Simulation summary

Q: What does LDA (VWN) give for PtPd2 in Cmcm (-4.5% uniaxial strain along [001], other dimensions held)?
A: The density of states within about 0.2 eV of the Fermi level is 1.796 states/eV per atom.

Task: estimate the r²SCAN result for Al5Ir6Zr (010) in Cmmm (film thickness 12.5 Å).
Answer: density of states within about 0.2 eV of the Fermi level 0.516 states/eV per atom

Q: What does r²SCAN give for TaIr3 in P63/mmc?
A: The density of states within about 0.2 eV of the Fermi level is 0.335 states/eV per atom.

Q: What does OFR2 give for LaZn2GaGe in Imm2?
A: The density of states within about 0.2 eV of the Fermi level is 0.278 states/eV per atom.

Q: What does vdW-DF-cx give for NiZn2In in P63/mmc?
A: The density of states within about 0.2 eV of the Fermi level is 0.290 states/eV per atom.

Task: estimate the HSE result for a (110) film of GaCuLaCa (about 10 Å thick, with barium in place of the outermost calcium).
Answer: density of states within about 0.2 eV of the Fermi level 0.453 states/eV per atom

Q: What does LDA give for NiRu5W2 in Amm2 (biaxial ε∥ = -2%, (001) plane)?
A: The density of states within about 0.2 eV of the Fermi level is 0.665 states/eV per atom.

Q: What does rev-vdW-DF2 give for a sheet of GeBiGaTe4 in R3m (2 layers)?
A: The density of states within about 0.2 eV of the Fermi level is 0.253 states/eV per atom.

Task: estimate the r²SCAN result for AlNiPd6 in P4/mmm.
Answer: density of states within about 0.2 eV of the Fermi level 1.375 states/eV per atom

Q: What does r2SCAN+SOC give for CdPt3Sr2Sb4 in P-4m2?
A: The density of states within about 0.2 eV of the Fermi level is 0.263 states/eV per atom.

Q: What does r²SCAN give for a (10-11) film of CoPt4 (about 7 Å thick ({733} on the underlying cubic axes), with Ni for the outermost Pt)?
A: The density of states within about 0.2 eV of the Fermi level is 1.154 states/eV per atom, the spin polarisation near the Fermi level is -31.49 % and the largest spin moment on one atom is 2.143 μB.

Task: estimate the HISS result for NbTiLu2Ge2 in P-4m2.
Answer: density of states within about 0.2 eV of the Fermi level 0.426 states/eV per atom

Task: estimate the r²SCAN result for Hf2Fe7 in C2/m (+3.38% shear strain between [100] and [010]).
Answer: density of states within about 0.2 eV of the Fermi level 0.559 states/eV per atom, spin polarisation near the Fermi level -16.97 %, largest spin moment on one atom 2.643 μB, energy relative to the unstrained cell 4.247 meV/atom and shear stress 2.930 GPa

Task: estimate the r²SCAN result for CoFeTiGe in F-43m.
Answer: density of states within about 0.2 eV of the Fermi level 0.461 states/eV per atom, mean Fermi velocity 2.708 10⁵ m/s, spin polarisation near the Fermi level 82.57 %, shear modulus (Hill average) 84.79 GPa, Young's modulus (Hill average) 223.8 GPa and elastic constant C11 272.2 GPa

Q: What does HSE give for Lu2AuCuGe2 in P3m1?
A: The density of states within about 0.2 eV of the Fermi level is 0.097 states/eV per atom.

Q: What does BEEF-vdW give for AlGa2ZnCa in I-4m2 (biaxial ε∥ = -1.5%, (001) plane)?
A: The density of states within about 0.2 eV of the Fermi level is 0.210 states/eV per atom, the energy relative to the unstrained cell is 3.640 meV/atom and the mean in-plane stress, positive in tension is -1.798 GPa.